| Formula | Space group | Theory | Unit cell volume (Z = 2) [Å³] |
|---|---|---|---|
| D022 TiAl3 | I4/mmm | DFT-PBEsol | 124.6 |
| C6HCl2N3O6 | No. 5 | rVV10 | 477.1 |